Simulation summary

- divanadium hydride (V2H) (I41/amd): r2SCAN meta-GGA Vzz at the V nucleus -0.62 ×10²¹ V/m², vanadium electric field gradient (EFG) asymmetry parameter 0.62, magnitude of CQ(V) 0.784 MHz, highest-frequency V NQR line 0.161 MHz, Vzz at the H nucleus 1.21 ×10²¹ V/m², hydrogen electric field gradient (EFG) asymmetry parameter 0.02
- B2O3-GeO2-ZrO2-SiO2 glass (molar ratio 19:27.4:27.4:26.2): r²SCAN+rVV10 (remark: a learned potential made the glass) mean Born charge of B 2.36 e, mean Born charge of Ge 3.40 e, mean Born charge of O -1.82 e, mean Born charge of Si 3.47 e, mean Born charge of Zr 4.55 e
- Cr2IrTe6 (C2/m): r²SCAN+rVV10 largest sphere-integrated spin magnetisation 3.06 Bohr magnetons
- chantalite (CaAl2SiO4(OH)4): r2SCAN meta-GGA per-atom electron population of the occupied Al(3p) states 0.7, normalized first moment of the occupied Al 3p projected density of states about the VBM -4.28 eV, per-atom electron population of the occupied H(1s) states 0.3, normalized first moment of the occupied H 1s projected density of states about the VBM -6.25 eV, per-atom electron population of the occupied Si(3p) states 0.9, normalized first moment of the occupied Si 3p projected density of states about the VBM -3.68 eV